Calculated properties

chalcopyrite BeSiAs₂ [#122], bands: hse06, direction: fastest, kelvin: 300, field: 100, length: 50
functional: ensemble Monte Carlo (on r²SCAN's valleys corrected by HSE06)
μ_e along the field (Monte Carlo): 670 cm² V⁻¹ s⁻¹